First-principles data

TaZnO3 [Pm-3m]
functional: GGA-PBE
cell volume (Z = 1): 63.64 Å³
volume per atom: 12.73 Å³

AlLaO3 [P3m1]
functional: MACE-MPA-0 (machine-learned potential)
remark: doubtful: it relaxed to a cell whose proportions differ from the given one's by over 8%
unit-cell volume: 69.19 Å³
number of atoms in the cell: 5

AlCu [Pm-3m]
functional: EAM (force field)
conventional cell volume (Z = 1): 27.99 Å³

ordered PbHf0.5Ti0.5O3 [Fm-3m]
functional: PBE+U
cell volume: 543.6 Å³
number of atoms in the cell: 40

Hg4Be2TeSe5 [Cm]
functional: MACE-MPA-0+D3(BJ) (machine-learned potential)
unit cell volume: 606.4 Å³
number of formula units Z: 2

L10 PtFe [P4/mmm]
functional: EAM (force field)
cell volume V (Z = 1): 25.69 Å³

YAuTe2 [R3m]
functional: vdW-DF2
unit cell volume (hexagonal axes, Z = 3): 463.3 Å³

Sc2O6S [P-4]
functional: r²SCAN
conventional cell volume (9 atoms): 103.3 Å³
volume per atom: 11.48 Å³

AuAgTi [P4/nmm]
functional: r²SCAN
unit cell volume (Z = 2): 102.0 Å³
volume per atom: 17.00 Å³

YBiTe3 [R3m]
functional: GGA-PBE
cell volume V (hexagonal axes, 15 atoms): 541.0 Å³

PbSn4Ge5 [R3m]
functional: MACE-MPA-0 (machine-learned potential)
conventional cell volume (hexagonal axes): 895.7 Å³
number of atoms in the cell: 30

ScLaMgO4 [I4mm]
functional: GGA-PBEsol
volume of the unit cell: 169.5 Å³
number of atoms in the cell: 14
volume per atom: 12.11 Å³

Ag3YSb2 [P-3m1]
functional: r²SCAN
unit cell volume: 136.3 Å³
number of atoms in the cell: 6

InAl [P4/mmm]
functional: GGA-PBE
volume of the conventional unit cell: 44.21 Å³
number of formula units Z: 1

Ca2Ba2SiGeS8 [Pm]
functional: GGA-PBEsol
volume of the conventional unit cell: 339.6 Å³
number of formula units Z: 1

SnZn3Sr2Ge4 [P-4m2]
functional: r²SCAN
unit cell volume: 220.4 Å³
number of formula units Z: 1

Ni5CaH7 [P63mc]
functional: r²SCAN
unit-cell volume (26 atoms): 207.0 Å³

Pt3Zn2O8 [C2/m]
functional: r²SCAN
cell volume: 300.3 Å³
number of formula units Z: 2
volume per atom: 11.55 Å³

Bi3Au2 [P63/mmc]
functional: GGA-PBEsol
volume of the conventional unit cell (10 atoms): 267.3 Å³

GaCsS3 [P21/c]
functional: r²SCAN+rVV10
cell volume V (20 atoms): 565.0 Å³

PbO [Fm-3m]
functional: AM05
conventional cell volume (8 atoms): 142.5 Å³

RhHfP [F-43m]
functional: GGA-PBEsol
unit cell volume: 205.2 Å³
number of formula units Z: 4

ZnMn6Ge [P4/mmm]
functional: GGA-PBE
remark: not the ground state
conventional cell volume (Z = 1): 96.62 Å³

BiIrS [Pca21]
functional: GGA-PBEsol
cell volume (Z = 4): 231.9 Å³

RhLiAg2H6 [Fm-3m]
functional: GGA-PBEsol
conventional cell volume: 334.6 Å³
number of formula units Z: 4

Au2V [Cmcm]
functional: r²SCAN
cell volume (Z = 4): 200.6 Å³
volume per atom: 16.71 Å³

AcLi2BSe4 [I-42m]
functional: r²SCAN+D3(BJ)-ATM
unit-cell volume: 345.2 Å³
number of atoms in the cell: 16
volume per atom: 21.57 Å³

ZnCuNi [P3112]
functional: r²SCAN
unit-cell volume: 104.2 Å³
number of atoms in the cell: 9
volume per atom: 11.58 Å³

Zn2SnSiBiAs3 [P1]
functional: r²SCAN+SOC
unit cell volume (8 atoms): 203.2 Å³

ordered In0.5GaAl0.5O3 [Pmma]
functional: r²SCAN
volume of the conventional unit cell (20 atoms): 209.4 Å³
volume per atom: 10.47 Å³

FePbF7 [C2/m]
functional: r²SCAN+U
conventional cell volume: 482.4 Å³
number of formula units Z: 4

InLaF6 [Fm-3m]
functional: WC
unit cell volume: 678.0 Å³
number of formula units Z: 4
volume per atom: 21.19 Å³